First-principles data

SrBa4Se4S (Immm), on the lattice of SrPb4Se4S; DFT (r2SCAN); computed Eg (direct) 2.087 eV
cubic NiFe15 (Pm-3m, no. 221); DFT (r2SCAN); mean Fe on-site force constant 176 N/m; mean Ni on-site force constant 161 N/m